{"formula": "CoSc2", "sg": "I4/mcm, tetragonal", "xc": "r2SCAN", "volume of the unit cell (12 atoms) [Å³]": 225.2}